Computed values

Q: What does PBE0 give for N on O's site next to Ti on Hf's site in HfSiO4 (space group I41/amd) (remark: N_O–Ti_Hf(+5) may not be converged; the host may rearrange around N_O–Ti_Hf(+5); N_O(+5) may not be converged; the host may rearrange around N_O(+5))?
A: The binding energy (positive if they attract) (N_O(+5) + Ti_Hf(0) → N_O–Ti_Hf(+5)) is 0.31 eV.

Q: What does r²SCAN give for a F substitutional on O neighboring a B substitutional on Be (FO–BBe) in α-BeO (remark: B_Be–F_O(-3) can rearrange into a lower defect; B_Be–F_O can rearrange into a lower defect)?
A: The binding energy (positive if they attract) (B_Be(-2) + F_O(-1) → B_Be–F_O(-3)) is 2.88 eV.

Q: What does r²SCAN give for an In substitutional on Sn neighboring an In substitutional on Sn (InSn–InSn) in α-SnO (space group #129)?
A: The binding energy (positive if they attract) (In_Sn(-1) + In_Sn(-1) → In_Sn–In_Sn(-2)) is -0.18 eV.

Q: What does PBE0 give for an Y substitutional on Hf neighboring a Sc substitutional on Hf (YHf–ScHf) in ordered Hf₀.₅Zr₀.₅O₂ (space group #7) (an ordered alloy) (remark: the host may rearrange around Sc_Hf–Y_Hf(+2); the host may rearrange around Sc_Hf(+1); the host may rearrange around Y_Hf(+1))?
A: The binding energy (positive if they attract) (Sc_Hf(+1) + Y_Hf(+1) → Sc_Hf–Y_Hf(+2)) is 0.63 eV.